Simulation summary

PdCo3 in P4/mmm, tetragonal / DFT-PBEsol / cell volume (4 atoms) 46.16 Å³